First-principles data

Crystal	Space group	System	Method	Remark	Result
vanadium nickel germanide VNiGe	Pnma	(010) surface, 7.2 Å film	r²SCAN	doubtful	work function Φ 4.5 eV
yttrium platinum germanide Y2PtGe2	C2/m	-	r²SCAN	-	elastic modulus c11 184 GPa; elastic modulus c12 71.1 GPa; elastic modulus c13 58.3 GPa; elastic modulus c22 188 GPa; elastic modulus c23 70.8 GPa; elastic modulus c33 165 GPa
Ta5GeSi2	I4/mcm	-	r²SCAN	-	partial DOS of Ta 5d states at EF per eV and Ta atom 0.49; partial DOS of Ge 4s states at EF per eV and Ge atom 0.007; partial DOS of Ge 4p states at EF per eV and Ge atom 0.065; partial DOS of Si 3p states at EF per eV and Si atom 0.077
RaBPO5	P3221	-	r²SCAN shifted to the HSE06 gap	-	long-wavelength refractive index 1.66; clamped-ion dielectric permittivity ε(∞) 2.74; n(589 nm) 1.67; Δn(λ → ∞) 0.016; Δn(589 nm) 0.017; V-number 85
Ti4TaAg3 intermetallic	P4/mmm	-	HSE06	-	formation enthalpy 0.1 eV atom⁻¹
cadmium zinc sulfide CdZn4S5	P3m1	-	r²SCAN	-	crystal density 4.29 g cm⁻³; E_compound − E_competing phases 23 meV per atom; cohesive energy (E_coh) 3.10 eV atom⁻¹
C6H6Cl2FeN2S2(201) surface	C2/c	top layer H, then H, C, C (out of CCl), Cl (out of CCl), H, S, N and FeC2, from the bulk band edges	HSE06	-	surface electron affinity χ 1.9 eV
NiCuSbS3	P212121	-	r²SCAN	-	calculated electronic band gap 0.5 eV